formula & symmetry & system & measured & theory & remark & result \\
\hline
AlPtNi2 & No. 119 & - & - & DFT-r2SCAN & - & closest Ni–Al contact distance 2.58 Å; first-neighbor distance r(Ni–Ni) 2.58 Å; closest Ni–Pt contact distance 2.58 Å \\
Ta32CdBa7O88 & No. 149 & - & - & DFT-HSE06 & - & calculated energy band gap 4.90 eV \\
AuCu2Rh & No. 123 & - & - & DFT-r2SCAN & - & avg. Bader charge (Rh) -0.23 e; avg. Bader charge (Cu) 0.27 e; avg. Bader charge (Au) -0.31 e \\
Mg2STe & No. 31 & at 1.5 GPa & - & DFT-PBEsol & - & min. optical phonon freq. at Γ (imag. as negative) 41.83 cm^-1 \\
Sn2NbCl8 & C2/m & - & - & r2SCAN+rVV10 shifted to the HSE06 gap & - & refractive index n for 589 nm light polarised almost normal to the a–b plane 2.13; refractive index at 589 nm for light polarized at 11° to a 2.20; 589 nm refractive index along an indicatrix axis inclined at 8° to b 2.30 \\
Ca5SeS3Te & No. 8 & - & - & DFT-r2SCAN & - & min. optical phonon freq. at Γ (imag. as negative) 83.11 cm^-1; direction-averaged optical dielectric constant 4.976; isotropically averaged refractive index n(λ → ∞) 2.231 \\
Fr3Sb2Cl9 & No. 164 & - & - & r2SCAN+rVV10 shifted to the HSE06 gap & - & n(0) 2.00; optical dielectric constant 4.00; RI at 589 nm 2.12; birefringence Δn at long wavelengths 0.005; 589 nm birefringence 0.017; Abbe's number 9.2 \\
FeZrP3O12 & No. 33 & - & - & r2SCAN+U & - & calculated energy band gap 0.15 eV \\
Na2Mn(SO4)2·4H2O & No. 14 & - & - & r2SCAN+U & - & average on-site force constant of Na 47 N/m; average on-site force constant of Mn 152 N/m; average on-site force constant of H 261 N/m; average on-site force constant of S 1234 N/m; average on-site force constant of O 421 N/m \\
rocksalt sodium bromide & - & - & zone-centre LO phonon 26.2 meV (300 K) & revPBE+D3 & - & ω_max(Γ) with LO-TO splitting 216 cm^-1; LO phonon frequency at Γ 216 cm^-1 \\
Au4V & No. 139 & under biaxial strain of -1.5% in the (001) plane & - & DFT-PBEsol & - & calculated energy band gap 0.00 eV \\
InGaZnO glass (atomic ratio In:Ga:Zn:O = 14.3:14.3:14.3:57.1) & - & Ta_{Ga} defect, mean across sites & - & DFT-HSE06 & this method missed its lab check; a learned potential made the glass; only 2 of 6 sites gave a value & vertical trap level above the valence band edge for q = 0 → +1 1.49 eV; energy separation from the vertical 0 → +1 level up to the conduction band edge 1.25 eV \\